Compound; Space group; Method; Electronic specific heat coefficient [mJ/(mol K²)]
orthorhombic Ca1 N3 Ti2; Immm; PBEsol+DMFT; 9.816
tetragonal Co1 Cu10 Ni1; I4/mmm; PBEsol+DMFT; 89.48